crystal; space group; case; functional; remark; result
MoErO₄F; P2₁/c; -; r2SCAN meta-GGA; -; "max. phonon frequency 998 cm^-1; frequency of the uppermost LO branch as q → 0 998 cm^-1; mean vibrational frequency 362 cm^-1; equivalent Debye temperature for the first phonon frequency moment 694 K; largest gap in the vibrational density of states (VDOS) 233 cm^-1; ZPE 67.3 meV/atom"
C₃₆H₄₄; P1̄; -; r²SCAN+rVV10; -; "energy above the convex hull 100 meV/atom; cohesion energy 4.83 eV/atom; ρ 1.24 g/cm³"
RhCu2Zn3; Cmmm; -; r2SCAN meta-GGA; -; "Fermi-level DOS projected onto Rh 4d orbitals (per eV per Rh atom) 0.64; Fermi-level DOS projected onto Cu 3d orbitals (per eV per Cu atom) 0.086; Fermi-level DOS projected onto Zn 3d orbitals (per eV per Zn atom) 0.012"
Zn₅MoHf₆; Cmmm; -; r2SCAN meta-GGA; -; calculated E_gap 0.00 eV
Zr2GeSiO8; I-4; -; r2SCAN meta-GGA; -; hole conductivity effective mass (directional harmonic mean) 1.567 m₀
Ti8Cu3Zn; P4/mmm; -; r2SCAN meta-GGA; metallic, and in good metals electrons carry most of the heat; "Pugh's ductility index (B/G) 2.15; longitudinal sound velocity v_L 6.09 km s⁻¹; sound velocity v_T (shear mode) 3.26 km s⁻¹; Debye-averaged speed of sound 3.64 km s⁻¹; Debye characteristic temperature 436 K; minimum lattice thermal conductivity 1.1 W m⁻¹ K⁻¹"
GaSrSi; P6̄m2; -; HSE06 hybrid DFT; -; calculated E_gap 0.00 eV
tetragonal LaC₂; I4/mmm; -; r²SCAN+rVV10; -; "modulus of rigidity 40 GPa; modulus of elasticity in tension 105 GPa"
glassy Si₀.₆₈₅B₀.₁₃₇N₀.₁₇₈:H (27 at.% H, 1.971 g/cc); -; -; r²SCAN+rVV10; a learned potential made the glass; scalar pressure P -0.7 GPa
glassy Al-Hf-Si-Zr-O-N (cation ratio Al:Hf:Si:Zr = 35:24:24:17, N/(N+O) = 0.09); -; -; r²SCAN with HSE06's shift; a learned potential made the glass; "calculated Tauc bandgap E_g 4.775 eV; real part of the refractive index at 633 nm 1.908"
Nb4MoN5; Amm2; -; HISS; -; electronic DOS in a window of about ±0.2 eV centered on the Fermi energy 0.224 states/eV per atom
cubic TaN(100)/rhombohedral B(011̄2); -; -; r²SCAN+rVV10; this method failed a lab check: work of separation; work of separation W_sep 2.67 J/m²
Ba2P; Cmce; -; r²SCAN+rVV10; -; "exfoliation energy 34.6 meV/Å²; per-atom exfoliation energy 215 meV/atom; interlayer binding energy for an energetically more favourable stacking 34.8 meV/Å²"
VCoTlS₃; P2₁/m; -; r2SCAN meta-GGA; -; "vanadium electric field gradient (V_zz) 3.54 ×10²¹ V/m²; asymmetry parameter η of the V EFG tensor 0.45; magnitude of the V quadrupole coupling constant 4.46 MHz; maximum vanadium nuclear quadrupole resonance (NQR) frequency 0.935 MHz"
Zn₂SrAs₂; P3̄m1; Hᵢ; r²SCAN with HSE06 band edges; -; "zero-phonon line for hole capture in charge state 0 0.76 eV; d_FC (hole capture, initial charge state 0) 0.87 eV; ⟨ħω⟩ (h⁺ capture, initial q = 0) 57 meV; Huang–Rhys factor S (lower bound, hole capture, q = 0) 15.3; ΔE_b (classical, nonradiative hole capture, q = 0) 0.00 eV"
Tl₂Te; C2/c; -; DFT (PBE); -; "length of lattice vector a 16.275 Å; b lattice parameter 9.204 Å; lattice parameter c 32.264 Å; ∠(a, c) 98.53 °"
AlAu₈; I4/mmm; -; r2SCAN meta-GGA; -; "imaginary part of the interband dielectric function at 3 eV 7.6; imaginary part of the interband dielectric function at 5 eV 4.7"
chalcopyrite AlCuSe₂; -; Hᵢ, in the growth that favours it most; r²SCAN with HSE06 band edges; -; "E_form at the VBM (q = +1) 1.07 eV; E_form at the VBM (q = -1) 2.94 eV"
DyNd₂Na₃Se₆; C2/m; -; r²SCAN+rVV10; -; "hole mass 5° off the ab-plane normal 1.0 m₀; hole mass transverse to that direction 1.1 m₀"
FePd2Ag; R3m; -; r²SCAN + spin-orbit coupling; -; magnetic polarization J (spin only) 0.75 T
Pb₃La₅As; P6₃/mcm; -; r2SCAN meta-GGA; -; bulk elastic modulus 51 GPa
ZnAgCu₂; Pmmn; -; r2SCAN meta-GGA; -; "average partial charge on copper by Bader partitioning -0.01 e; average partial charge on silver by Bader partitioning -0.26 e; average partial charge on zinc by Bader partitioning 0.28 e"
La₄CaO₆; C2/m; -; r2SCAN meta-GGA; -; "ρ 6.20 g/cm³; energy relative to competing phases 119 meV/atom; cohesion energy 6.42 eV/atom; N(E_F) 0.17 per eV per atom"
RhCoAs₂; Pmn2₁; -; r2SCAN meta-GGA; -; formation enthalpy -0.32 eV/atom
ottemannite Sn₂S₃; Pnma; -1.5% biaxial strain in the (001) plane; DFT-LDA; -; "strain energy per atom 2.515 meV/atom; average of the two in-plane principal stresses (tension taken as positive) -1.229 GPa"
BiIrO4; P21/c; -; HSE06 hybrid DFT; -; calculated smallest direct gap 0.43 eV
glassy ZnGaSiSnOx (Zn:Ga:Si:Sn = 40:24:21:15); -; -; r²SCAN+rVV10; "a learned potential made the glass; this method failed its lab check; its conductivities tend to be low"; κ_AF at 600 K 0.786 W m⁻¹ K⁻¹
Y₂O₄; C2/m; temperature: 300; Boltzmann equation in PET-MAD, on a structure that the potential relaxed and DFT didn't; -; "directionally averaged lattice contribution to the thermal conductivity at room temperature (MLFF + BTE) 17.06 W m⁻¹ K⁻¹; κ_L along the highest-κ_L direction (BTE, MLIP, 300 K) 18.71 W m⁻¹ K⁻¹; lowest principal lattice thermal conductivity (LTC) at room temperature from a phonon BTE calculation with a machine learning potential (MLP) 14.43 W m⁻¹ K⁻¹; κ_L,max/κ_L,min at room temperature (MLIP, BTE) 1.30; κ_L,avg (300 K, isotopically pure, BTE, MLIP) 17.07 W m⁻¹ K⁻¹; average phonon broadening relative to mode frequency at room temperature from the BTE with a machine-learning force field 1.20 %"
SrAgIn4; Cmcm; -; r2SCAN meta-GGA; -; "reflectance at 450 nm 69 %; reflectance at 550 nm 72 %; reflectance at 633 nm 74 %; reflectance at 650 nm 74 %"
Cd₂Ir; Fm3̄m; on the lattice of IrIn2; PET-OMAD-S (machine-learned potential); -; lowest optical phonon frequency at Γ (imaginary shown as negative) 128.7 cm^-1
Ga₂Y₄Te; I4̄2d; -; r2SCAN meta-GGA; -; "Re(ε) at 633 nm 0.86; ε_2 at 633 nm 12"
CaZrAs₂O₈; I4̄m2; -; r2SCAN meta-GGA; -; "strongest infrared line wavenumber 767 cm^-1; intensity of the strongest IR band 3521 km/mol; total infrared intensity 9494 km/mol; highest infrared-active longitudinal optical mode frequency 955 cm^-1"